Calculated properties

Q: What does r2SCAN give for Gd2MoO6 (I4_1/acd)?
A: The electron density-of-states effective mass is 4.8 m0, the electron effective density of states (Nc) at 300 K is 2.7e+20 cm^-3, the energy offset of the next same-spin conduction band is 0.00 eV, the effective hole mass is 2.4 m0, the valence band DOS mass is 11 m0 and the effective density of states in the valence band at 300 K is 8.7e+20 cm^-3.

Q: What does r2SCAN give for EuIn4 (C2/m)?
A: The plasma energy ħω_p is 3.18 eV, the vF,rms is 5.41 ×10⁵ m/s, the λ × ρ0 is 28.2 ×10⁻¹⁶ Ω m², the minimum plasma energy ħω_p is 3.01 eV, the largest principal plasma frequency is 3.39 eV and the ρ0λ along the best axis is 25.5 ×10⁻¹⁶ Ω m².

Task: estimate the r2SCAN+rVV10 result for Sr6CuBi2 (P-62m).
Answer: shear elastic modulus 17.0 GPa, Young's modulus of elasticity 42.2 GPa, negative ratio of transverse to axial strain 0.24, D_calc 4.98 g/cc, bulk modulus under hydrostatic loading 27.0 GPa and universal elastic anisotropy index 0.07

Task: estimate the TASK result for Al2S2Se (I41md).
Answer: electron effective mass 0.43 m0

Q: What does r2SCAN give for Pt2ZrSi (Cmcm)?
A: The bulk modulus K is 216 GPa.

Q: What does r2SCAN shifted to the HSE06 gap+SOC give for TlCaBiI6 (P312)?
A: The n(E ⊥ c) at 589 nm is 2.91 and the refractive index along the c axis at 589 nm is 2.83.

Q: What does PBE0 give for ordered Rb0.5Li0.5Cl (C2/c) (remark: the crystal is unstable)?
A: The width of the stable potential window against lithium is 3.86 V.

Q: What does HSE06 give for RbMnIBr2 (P2_1/m)?
A: The largest magnitude of the magnetisation integrated over one Mn-centred atomic sphere is 4.42 Bohr magnetons.

Task: estimate the r2SCAN+rVV10 result for La3YP4 (Cmmm).
Answer: absorptive part of the interband relative permittivity at 0.5 eV 8.9, absorptive part of the interband relative permittivity at 0.75 eV 10, absorptive part of the interband relative permittivity at 1 eV 9.5, absorptive part of the interband relative permittivity at 1.25 eV 8.7, absorptive part of the interband relative permittivity at 1.5 eV 8.3 and absorptive part of the interband relative permittivity at 2 eV 8.5

Q: What does r2SCAN give for Ba2RhIrO6 (C2/m)?
A: The calculated E_gap is 0.07 eV.

Q: What does HSE06 give for RbMg(SO4)2 (P-3)?
A: The calculated single-spin-channel band gap is 8.23 eV.

Task: estimate the r2SCAN result for Ba2ErSbO6 (Fm-3m).
Answer: phonon free energy Fph(50 K) 54 meV atom⁻¹, phonon free energy Fph(100 K) 52 meV atom⁻¹, phonon free energy Fph(200 K) 39 meV atom⁻¹, phonon free energy Fph(298 K) 17 meV atom⁻¹, phonon free energy Fph(600 K) -88 meV atom⁻¹ and phonon free energy Fph(1000 K) -283 meV atom⁻¹